| formula | symmetry | theory | nearest-neighbour bond length d(Li–F) [Å] | minimum F–F interatomic distance [Å] | nearest-neighbour bond length d(Ce–F) [Å] | nearest-neighbour bond length d(Na–F) [Å] |
|---|---|---|---|---|---|---|
| monoclinic CeLiNa2F8 | P2/m | DFT-r2SCAN | 1.90 | 1.95 | 2.17 | 2.31 |